Computed values

- ScB6As7 (space group R3): GFN1-xTB (tight binding) cell volume V (hexagonal axes) 562.2 Å³, number of formula units Z 3, volume per atom 13.38 Å³
- cubic LiSr$_{4}$B$_{3}$N$_{6}$ (space group Im-3m): optB88-vdW cell volume V (28 atoms) 415.9 Å³, volume per atom 14.85 Å³
- La2Cu4GeSb3 (space group P-4m2): DFT (PBEsol) cell volume (Z = 1) 202.5 Å³
- HfVC (space group Pmn21): HSE03 unit-cell volume 80.07 Å³, number of atoms in the cell 6, volume per atom 13.35 Å³
- Ag4AsCl (space group R-3m): DFT (PBEsol) unit cell volume (hexagonal axes, 18 atoms) 344.2 Å³
- cubic VRuSi (space group F-43m): r2SCAN meta-GGA volume of the conventional unit cell 184.1 Å³, number of atoms in the cell 12
- monoclinic Cu$_{2}$SiSe$_{3}$ (space group Cc): B3LYP volume of the unit cell (24 atoms) 533.8 Å³
- HgMg2ZnS2Te2 (space group P1): DFT (PBEsol) conventional cell volume (8 atoms) 215.3 Å³, volume per atom 26.91 Å³
- rock-salt ScN (space group Fm-3m): PET-OMATPES (a learned potential that was trained on r²SCAN), at its own relaxed structure and not DFT's unit cell volume 91.76 Å³, number of formula units Z 4
- Cs2OsO2Br4 (space group C2/m): r²SCAN+D3(BJ)-ATM unit-cell volume (Z = 2) 574.2 Å³
- rhombohedral Ni$_{3}$Te$_{2}$S$_{2}$ (space group R-3m): r2SCAN meta-GGA unit cell volume (hexagonal axes) 379.3 Å³, number of formula units Z 3
- cubic PbHfO3 (space group Pm-3m): DFT (PBE) unit cell volume (5 atoms) 72.30 Å³, volume per atom 14.46 Å³
- hexagonal TiSe (space group P-6m2): r2SCAN meta-GGA cell volume (Z = 1) 34.20 Å³, volume per atom 17.10 Å³
- cubic CdY$_{2}$Ag (space group Fm-3m): N12 unit cell volume 391.1 Å³, number of formula units Z 4
- BaSnZr2O6 (space group Pmm2): PW91 unit cell volume 150.4 Å³, number of atoms in the cell 10
- Cu2GaBTe4 (space group I-4): PBEsol+D3(BJ) unit cell volume 368.9 Å³, number of atoms in the cell 16
- W2Ir3Zn (space group P4/mmm): PET-OMat-S (machine-learned potential) unit cell volume (6 atoms) 89.19 Å³, volume per atom 14.87 Å³
- triclinic Cu$_{5}$Sc$_{3}$In$_{2}$O$_{10}$ (space group P-1): r2SCAN meta-GGA conventional cell volume (20 atoms) 262.8 Å³
- monoclinic Na$_{4}$O(OH)$_{2}$ (space group C2/m): r²SCAN+rVV10 unit cell volume (Z = 2) 232.7 Å³, volume per atom 12.93 Å³
- hexagonal GaMoN$_{2}$ (space group P6$_{3}$mc): r2SCAN meta-GGA conventional cell volume 86.64 Å³, number of atoms in the cell 8
- orthorhombic MgZn$_{3}$F$_{8}$ (space group Immm): DFT (PBEsol) unit-cell volume (24 atoms) 274.9 Å³, volume per atom 11.45 Å³
- NbMoCu2Al4 (space group P-4m2): PET-OMat-S (machine-learned potential) cell volume V (8 atoms) 118.6 Å³
- monoclinic Sn$_{2}$TeSe$_{4}$S$_{2}$ (space group C2): PBEsol+D3(BJ) cell volume V (Z = 2) 420.6 Å³
- rhombohedral MgCdSe$_{2}$ (space group R3m): PET-OMat-S (machine-learned potential) volume of the unit cell (hexagonal axes, 12 atoms) 340.7 Å³